{"formula": "ordered MoSe0.5S1.5", "sg": "P3m1, trigonal", "xc": "r2SCAN+rVV10 and r2SCAN", "peak electromechanical coupling k² of the shear thickness mode [%]": 0.3, "highest transverse thin-film piezoelectric coefficient e31,f [C/m2]": 0.01, "highest piezoelectric harvester figure of merit [GPa]": 0}
{"formula": "rhombohedral sodium niobate", "sg": "R3c, rhombohedral", "xc": "r2SCAN meta-GGA", "peak electromechanical coupling k² of the shear thickness mode [%]": 65.1, "highest transverse thin-film piezoelectric coefficient e31,f [C/m2]": 7.29, "highest piezoelectric harvester figure of merit [GPa]": 61.0}
{"formula": "ZnAlPSe", "sg": "R3m", "xc": "r2SCAN meta-GGA", "peak electromechanical coupling k² of the shear thickness mode [%]": 0.1, "highest transverse thin-film piezoelectric coefficient e31,f [C/m2]": 0.01, "highest piezoelectric harvester figure of merit [GPa]": 0}
{"formula": "weberite-type Dy3TaO7", "sg": "C2221, orthorhombic", "xc": "r2SCAN meta-GGA", "peak electromechanical coupling k² of the shear thickness mode [%]": 0.2, "highest transverse thin-film piezoelectric coefficient e31,f [C/m2]": 0.27, "highest piezoelectric harvester figure of merit [GPa]": 0.37}
{"formula": "ordered Mg0.75Hg0.25S", "sg": "P-43m, cubic", "xc": "r2SCAN meta-GGA", "peak electromechanical coupling k² of the shear thickness mode [%]": 5.3, "highest transverse thin-film piezoelectric coefficient e31,f [C/m2]": 0.36, "highest piezoelectric harvester figure of merit [GPa]": 1.7}
{"formula": "Mg2TiSnO6", "sg": "R3, rhombohedral", "xc": "r2SCAN meta-GGA", "peak electromechanical coupling k² of the shear thickness mode [%]": 7.7, "highest transverse thin-film piezoelectric coefficient e31,f [C/m2]": 1.01, "highest piezoelectric harvester figure of merit [GPa]": 6.7}
{"formula": "CuGa5S8", "sg": "C2, monoclinic", "xc": "r2SCAN meta-GGA", "peak electromechanical coupling k² of the shear thickness mode [%]": 0.2, "highest transverse thin-film piezoelectric coefficient e31,f [C/m2]": 0.12, "highest piezoelectric harvester figure of merit [GPa]": 0.16}
{"formula": "BaMg3TiN4", "sg": "Cm, monoclinic", "xc": "r2SCAN meta-GGA", "peak electromechanical coupling k² of the shear thickness mode [%]": 0.7, "highest transverse thin-film piezoelectric coefficient e31,f [C/m2]": 0.41, "highest piezoelectric harvester figure of merit [GPa]": 1.3}